| compound | space group | theory | remark | result |
|---|---|---|---|---|
| monolayer InSe on Ni(100) | - | r2SCAN+rVV10 | the sheet didn't stay whole | unrelaxed work of adhesion 1.84 J/m²; interlayer distance 1.98 Å; contact work function 5.04 eV; vacuum level shift on adding the 2D layer -0.477 eV |
| BaMg<sub>2</sub>P<sub>2</sub>(0001) on top of WS<sub>2</sub>(0001) | - | r2SCAN+rVV10 with HSE06 band edges | - | valence-band edge of BaMg<sub>2</sub>P<sub>2</sub> above that of WS<sub>2</sub> 0.96 eV; conduction-band edge of BaMg<sub>2</sub>P<sub>2</sub> above that of WS<sub>2</sub> 1.21 eV |
| In<sub>2</sub>TlNaCl<sub>4</sub> | P2/m | DFT (r2SCAN) | - | m<sub>e</sub>* 0.50 mₑ |
| BaPuB<sub>2</sub>O<sub>6</sub> | R-3 | r2SCAN+U | - | magnetization 0.32 T |
| LiNa<sub>2</sub>N<sub>9</sub> | C2/m | r2SCAN+D3(BJ) | - | static dielectric constant ε<sub>0</sub> 6.9 |
| Ag2HgSiTe3Se | Cm | hybrid DFT (HSE06) | - | theoretical VBM–CBM gap 0.93 eV |
| ZnSnAs<sub>2</sub>(101) on top of ZnSnP<sub>2</sub>(101), fit 3 | - | r2SCAN+rVV10 with HSE06 band edges | not checked against measurements | valence-band edge of ZnSnAs<sub>2</sub> above that of ZnSnP<sub>2</sub> 0.46 eV; conduction-band edge of ZnSnAs<sub>2</sub> above that of ZnSnP<sub>2</sub> -0.61 eV |
| AuLi<sub>2</sub>Ge | F-43m | r2SCAN+SOC | - | electronic density of states near the Fermi level (within about 0.2 eV) 0.249 states/eV per atom; average electron speed at the Fermi level 9.636 10⁵ m/s |